DFT results

Task: estimate the r2SCAN+U result for KNa2CaFe2(PO4)3 (space group C2/c).
Answer: total magnetic moment per formula unit 0.00 μB

Q: What does HSE06+D3 give for W7S30 (space group P1)?
A: The net magnetic moment per formula unit is 0.00 μB.